Computed values

CaCu2SiS2Se2 (Fmm2)
functional: DFT-HSE06
unit cell volume: 685.9 Å³
number of atoms in the cell: 32
volume per atom: 21.43 Å³

TiSiO4 (I-4)
functional: rigid-ion Morse (force field)
unit-cell volume: 240.2 Å³
number of formula units Z: 2

Cs2AgSbCl6 double perovskite (Fm-3m)
functional: CHGNet 0.3.0 (machine-learned potential)
unit cell volume (40 atoms): 1273 Å³

Ba2CN2I2 (C2/m)
functional: DFT-PBEsol
unit cell volume (Z = 2): 401.6 Å³

Mo3Ni3N (Fd-3m)
functional: r2SCAN+rVV10
conventional cell volume: 1304 Å³
number of atoms in the cell: 112

Au2HgSiTe4 (I-42m)
functional: vdW-DF3-opt2
cell volume V: 503.2 Å³
number of atoms in the cell: 16

Ba3SiSe (Imma)
functional: DFT-PBEsol
conventional cell volume: 831.2 Å³
number of formula units Z: 4

YScN2 (C2/m)
functional: SevenNet-l3i5+D3(BJ) (machine-learned potential)
volume of the conventional unit cell: 310.3 Å³
number of formula units Z: 6

Zr2TiGeO8 (Pmmm)
functional: SevenNet-0 (machine-learned potential)
conventional cell volume: 142.9 Å³
number of atoms in the cell: 12

GeI2 (R-3m)
functional: vdW-DF3-opt2
volume of the conventional unit cell (hexagonal axes, Z = 3): 320.1 Å³

RbAg2ZnF8 (P-1)
functional: DFT-r2SCAN
unit cell volume (12 atoms): 190.1 Å³

cubic Laves phase ScNi2
functional: B3LYP
cell volume V (Z = 8): 331.9 Å³
volume per atom: 13.83 Å³

VSn2PtS7Te (Cm)
functional: DFT-r2SCAN
unit cell volume (Z = 2): 554.4 Å³

Ta2TeSe2 (C2/m)
functional: r2SCAN+rVV10
cell volume: 467.8 Å³
number of atoms in the cell: 20

Cr2TeO6 (P21212)
functional: r2SCAN+U
conventional cell volume: 187.6 Å³
number of atoms in the cell: 18

perovskite CdVO3
functional: DFT-r2SCAN
unit cell volume: 211.2 Å³
number of formula units Z: 4

Pb3Zr3In2N2 (P-4m2)
functional: DFT-PBEsol
unit cell volume (Z = 1): 223.5 Å³
volume per atom: 22.35 Å³

Ga4GeS7 (Pc)
functional: DFT-r2SCAN
cell volume (24 atoms): 554.9 Å³

TaCu (Pm-3m)
functional: MS2
conventional cell volume (2 atoms): 29.10 Å³

CuCdBS3 (P21)
functional: HSEsol
unit-cell volume: 202.1 Å³
number of atoms in the cell: 12

phenacite-type Li2MoO4
functional: r2SCAN+U
unit cell volume (hexagonal axes): 1692 Å³
number of atoms in the cell: 126

SrPt5Ga3 (Cmcm)
functional: DFT-r2SCAN
cell volume V (Z = 4): 667.1 Å³

Sr2LaVO6 (Cmc21)
functional: DFT-r2SCAN
unit cell volume: 656.0 Å³
number of atoms in the cell: 40

Nb4CuGa (I422)
functional: DFT-HSE06
volume of the unit cell: 197.4 Å³
number of atoms in the cell: 12
volume per atom: 16.45 Å³